1. VPd2Pt (space group P2_1/m): r2SCAN largest spin moment within a sphere 1.21 μB
2. SrPtAl (space group P-62m): HSE06 bulk modulus 74 GPa
3. ScAgIn2 (space group Fm-3m): LDA shear modulus (Hill average) 23.32 GPa, Young's modulus (Hill average) 64.04 GPa, elastic constant C11 108.6 GPa, elastic constant C12 71.87 GPa, elastic constant C44 27.35 GPa, Poisson's ratio (Hill average) 0.373
4. In2Ta3Cl9 (space group C2/m), tantalum vacancy defect, 8j, frac. coords. 0.13 0.4 0.14: HSE06 (remark: further charges may be stable) transition level above valence band (0/-1) 0.42 eV, transition level below conduction band (0/-1) 1.25 eV, transition level above valence band (-1/-2) 0.77 eV, transition level below conduction band (-1/-2) 0.90 eV, transition level above valence band (-2/-3) 1.61 eV, transition level below conduction band (-2/-3) 0.06 eV
5. scheelite-type EuMoO4, (112) face: r2SCAN+U+rVV10 surface energy 0.84 J/m2
6. Ti3VSe6 (space group R-3): r2SCAN+SOC orbital moments (spins along c, V) -0.022 μB, orbital moments (spins along a, V) -0.013 μB
7. TmOI (space group P4/nmm): r2SCAN+rVV10 highest phonon frequency 619 cm-1, highest longitudinal phonon frequency at gamma 575 cm-1, mean phonon frequency 225 cm-1, Debye temperature of the mean phonon frequency 432 K, widest phonon gap 158 cm-1, zero point energy 41.9 meV/atom
8. PbGaO(BO3) (space group Pnma): r2SCAN shifted to the HSE06 gap refractive index at long wavelengths 1.99, electronic permittivity 3.97, refractive index at 589 nm 2.04, birefringence at long wavelengths 0.105, birefringence at 589 nm 0.124, Abbe number 28
9. Hf3ZrN2 (space group C2/m): r2SCAN field gradient Vzz (Zr) 1.08 ×10²¹ V/m², field gradient's asymmetry (Zr) 0.67, quadrupole coupling size (Zr) 4.60 MHz, highest NQR line (Zr) 1.29 MHz
10. MoCr7 (space group I4/mmm), under biaxial strain of -1% in the (001) plane: r2SCAN lowest optical phonon at the zone centre (negative if imaginary) 182.8 cm⁻¹
11. YRhSi2 (space group Cmcm): r2SCAN unscreened plasma energy of free electrons 5.18 eV, least unscreened plasma energy over polarisations 3.03 eV, lowest plasmon 17.16 eV, plasmonic quality −ε1/ε2 at 633 nm 0.07, sunlight absorbed by an opaque piece 42 %, daylight through a 10 nm film 34 %
12. GaTaBr6 (space group C2/m): r2SCAN+rVV10 shifted to the HSE06 gap onset of direct absorption at 10 per μm 1.35 eV, efficiency of an ideal solar cell 0.5 μm thick by direct absorption 30.7 %
13. CsCuBrF2 (space group Cmcm): r2SCAN+U net magnetic moment 0.00 μB/atom
14. LaTl2Sn (space group P4/mmm): r2SCAN field gradient Vzz (Sn) 22.0 ×10²¹ V/m², field gradient's asymmetry (Sn) 0.00
15. Fe4Co3Mn (space group Pmmm): PBEsol density of states within about 0.4 eV of the Fermi level 0.973 states/eV per atom, spin polarisation near the Fermi level -8.05 %, largest spin moment on one atom 2.721 μB
16. SrCuInS3 (space group P2_1/m), hydrogen interstitial: HSE06 transition level above valence band (+1/0) 1.28 eV, transition level below conduction band (+1/0) 0.39 eV, transition level above valence band (0/-1) 1.33 eV, transition level below conduction band (0/-1) 0.33 eV
17. BaCuMgF7 (space group P21/c): r2SCAN mean on site force constant (Ba) 93 N/m, mean on site force constant (Cu) 406 N/m, mean on site force constant (Mg) 193 N/m, mean on site force constant (F) 119 N/m
18. GeSe, aluminum-on-germanium substitution in a sheet, 3.7% Al doping: HISS calculated widest gap near the Fermi level 2.044 eV, calculated gap between filled and empty levels 2.044 eV, net spin moment of the cell 1 μB, largest spin moment on one atom 0.257 μB
19. sodalite-type Mg4P6N12S, sulfur vacancy defect: r2SCAN with HSE06 band edges (remark: further charges may be stable) transition level above valence band (+2/+1) 1.98 eV, transition level below conduction band (+2/+1) 4.38 eV, transition level above valence band (+1/0) 2.69 eV, transition level below conduction band (+1/0) 3.67 eV, transition level above valence band (0/-1) 5.40 eV, transition level below conduction band (0/-1) 0.96 eV
20. Rb2K3TeO6 (space group C2/m): r2SCAN nearest neighbours (Te–O) 1.94 Å, nearest neighbours (K–O) 2.63 Å, nearest neighbours (Rb–O) 2.82 Å
21. Eu5Sn2As6 (space group Pbam): r2SCAN+rVV10 sizes of spin moments (with spin-orbit coupling, Eu) 6.78 μB, net spin moment (with spin-orbit coupling) 34.68 μB per formula unit
22. MoAl5 (space group P321): r2SCAN plasma frequency 3.06 eV, rms Fermi velocity 5.09 ×10⁵ m/s, resistivity times mean free path 29.2 ×10⁻¹⁶ Ω m², lowest plasma frequency 2.31 eV, highest plasma frequency 3.38 eV, resistivity times mean free path along best axis 23.6 ×10⁻¹⁶ Ω m²
23. Ti3NbIn2C2 (space group P3m1): r2SCAN permittivity at 633 nm (ε1) 7.2, permittivity at 633 nm (ε2) 20
24. TlCaFeCl5 (space group C2/c): r2SCAN+U+rVV10 electron mass (at 8° from c) 19 m_e
25. CaAu2Si2 (space group I4/mmm), on the lattice of CaAu2Ge2: HISS lowest optical phonon at the zone centre (negative if imaginary) 30.14 cm⁻¹
26. ZrAg–Ge (110) interface: r2SCAN interface energy -0.99 J/m²
27. BaTi5O11 (space group P2_1/c), oxygen self-interstitial: r2SCAN with HSE06 band edges (remark: further charges may be stable) zero phonon line (hole capture at charge -2) 2.25 eV, relaxation energy (hole capture at charge -2) 1.12 eV, mean phonon energy (hole capture at charge -2) 53 meV, lower bound on the Huang Rhys factor (hole capture at charge -2) 21.0, classical barrier to nonradiative capture (hole capture at charge -2) 0.28 eV, emission peak if radiative (hole capture at charge -2) 1.12 eV
28. Hg2HfCl5 (space group P-1): r2SCAN+rVV10 reflectance (450 nm) 14 %, reflectance (550 nm) 12 %, reflectance (633 nm) 12 %, reflectance (650 nm) 13 %
29. C (space group Immm): r2SCAN+rVV10 density 1.95 g/cm³, energy above competing phases 426 meV/atom, cohesive energy 7.28 eV/atom; vs experiment: density 2.25 g/cm³ (3D-polymerized body-centred orthorhombic, phase C, polycrystal, quenched from 13 GPa, 670 K, direct density measurement); C (phase not stated): cohesive energy 7.39 eV per atom (sublimation enthalpy)
30. SO2 (space group P1), at 0.5 GPa: HSE06+BSE binding energy of the lowest direct exciton 3.716 eV, energy of the lowest bright exciton 3.460 eV
31. Y4PtAsS2 (space group P2/m): r2SCAN calculated band gap 0.00 eV
32. Er(OH)2Cl (space group P2_1/m): r2SCAN+rVV10 electron mass (at 11° from [10−1]) 1.8 m_e, electron mass (across that direction) 0.82 m_e